[r²SCAN] BaYCuTe3 (No. 63): rms deviation of copper atoms from their equilibrium positions along one axis at 0 K = 5.6 pm, rms deviation of copper atoms from their equilibrium positions along one axis at 300 K = 14.1 pm, rms deviation of yttrium atoms from their equilibrium positions along one axis at 0 K = 4.3 pm, rms deviation of yttrium atoms from their equilibrium positions along one axis at 300 K = 10.5 pm, rms deviation of tellurium atoms from their equilibrium positions along one axis at 0 K = 4.0 pm, rms deviation of tellurium atoms from their equilibrium positions along one axis at 300 K = 10.4 pm